Q: What does DFT-r2SCAN give for La2OS2 (P21/c)?
A: The Debye mean of the sound speeds is 2.92 km/s, the highest sound speed in any direction is 5.20 km/s, the lowest sound speed in any direction is 2.21 km/s, the acoustic impedance of a polycrystal is 25.9 MRayl and the least lattice thermal conductivity at 300 K by Cahill's model is 0.66 W/(m K).